Calculated properties

monoclinic WMoS4 (Cm, No. 8), sheet, 3L | PBE+D3(BJ) | cleaving energy: 0.57 J/m2
cubic iron(III) fluoride (Pm-3m, No. 221) | r²SCAN+U | computed band-gap energy: 4.29 eV
tetragonal AgNi (I4_1/amd, No. 141) | GGA-PBEsol | D_calc: 10.27 g/cm^3 | ⟨dNN⟩: 2.661 angstrom | lattice constant a: 3.764 angstrom | c: 7.606 angstrom | average distance from the Ag site to its 12 nearest neighbors: 2.671 angstrom
tetragonal MnLaSi (P4/nmm, No. 129) | r²SCAN | D_calc: 5.54 g/cm^3 | E_coh: 4.55 eV per atom | DOS(EF): 0.324 per eV per atom
tetragonal Hf2CN (P4/mmm, No. 123) | LDA | elastic stiffness constant C13: 114.1 GPa | elastic stiffness constant C33: 634.0 GPa | elastic stiffness constant C44: 186.1 GPa | Poisson's ratio νH in the Hill approximation: 0.204 | longitudinal wave velocity of the polycrystalline aggregate: 6.443 km/s | vt (polycrystal): 3.929 km/s
orthorhombic GaTeI (Pnma, No. 62) | HSE | computed Eg^dir: 2.40 eV
tetragonal FeMn4Ge (I4_1/amd, No. 141) | r²SCAN | magnetic moment: 0.00 μ_B/atom
SiC: 4H-SiC with 4 C and 1 H added, structure fb0d28 | PBEsol | E − E_initial: -2.39 eV
monoclinic HgTl2I4 (P2_1, No. 4) | r²SCAN | D_calc: 6.24 g/cm^3 | signed distance to the hull of all other phases (positive above): 2 meV atom⁻¹ | E_coh: 1.97 eV per atom
cubic Ni3MnH4 (Pm-3m, No. 221) | r²SCAN | D_calc: 7.31 g/cm^3 | E_coh: 3.36 eV per atom | DOS(EF): 0.337 per eV per atom
tetragonal AgRbTe (P4/nmm, No. 129) | r²SCAN+rVV10, with polar phonons by Feynman's polaron | electron large-polaron effective mass: 0.201 m_e
monoclinic AgC2O2 (C2/m, No. 12) | r²SCAN+rVV10 | formation energy per atom: -0.38 eV per atom
defect chalcopyrite In2HgTe4 | r²SCAN | clamped-ion permittivity ε∞ computed with the r2SCAN functional: 9.56 [measured: In2HgTe4 (defect stannite, I-42m): electronic permittivity 8.57 (single crystal, in the basal plane, 300 K, infrared reflectivity)]
tetragonal AlInP2 (P-4m2, No. 115), -1.2% [100] uniaxial strain | GGA-PBEsol | c: 5.701 angstrom | D_calc: 3.738 g/cm^3 | ⟨dNN⟩: 2.414 angstrom | minimum first-shell coordination distance d_min of In: 2.521 angstrom | distance from In to its farthest first-shell neighbor: 2.526 angstrom | mean ε_trans: 0.335 %
rhombohedral potassium hexafluororuthenate(V) (R-3, No. 148) | r²SCAN | D_calc: 3.64 g/cm^3 | signed distance to the hull of all other phases (positive above): -166 meV atom⁻¹ | E_coh: 3.94 eV per atom
Li2Fe5S8 (P2) | r²SCAN | computed band-gap energy: 0.42 eV
cubic thallium hexafluoroaluminate (Fm-3m, No. 225) | r²SCAN (remark: without LO-TO splitting) | highest Γ-point phonon frequency: 559 cm-1
NaLuO2 (R-3m) | r²SCAN+rVV10 | volume: 12.9 Å3/atom
tetragonal MgBaPH (P4/nmm, No. 129) | r²SCAN | computed band-gap energy: 1.89 eV
monoclinic OsLaSr2O6 (P2_1/c, No. 14) | r²SCAN | signed distance to the hull of all other phases (positive above): 6 meV atom⁻¹
trigonal RhPt (P-3m1, No. 164) | GGA-PBEsol | lowest zone-center optical phonon frequency (negative if imaginary): 44.68 cm-1 | phonon-limited basal-plane resistivity at 300 K: 12.79 μΩ cm | phonon-induced electrical resistivity in the c direction at 300 K: 15.65 μΩ cm | λ: 0.548 | electronic mean free path ℓ at 300 K: 3.981 nm
BaMg2Sb2 (C2/m) | GGA-PBEsol | Voigt–Reuss–Hill shear modulus: 25.76 GPa | modulus of elasticity (Hill average): 63.50 GPa | Poisson's ratio νH in the Hill approximation: 0.233 | longitudinal wave velocity of the polycrystalline aggregate: 4.050 km/s | vt (polycrystal): 2.391 km/s | θD^el: 249.3 K
Ba2TlSn4Bi (R-3m) | r²SCAN+rVV10 | volume: 33.5 Å3/atom
tetragonal Zn2HgSeTe2 (I-4m2, No. 119) | rSCAN | directional harmonic mean hole mass ⟨1/mh*⟩⁻¹: 0.145 m_e